Compound, Space group, System, Functional, Result
Heusler HoCu2In, -, -, PBEsol, "mean linear thermal expansion coefficient at 300 K (full QHA, PBEsol) 17.6 10⁻⁶/K; PBEsol thermal expansion mode cancellation ratio −α_neg/α_pos at 300 K 0.0 %; mean linear CTE mismatch vs 21 × 10⁻⁶/K at 300 K (PBEsol) 5.0 10⁻⁶/K"
NdMg2Ni, No. 63, (010) slab, RPBE, adsorption energy of intact N2 (RPBE) -0.41 eV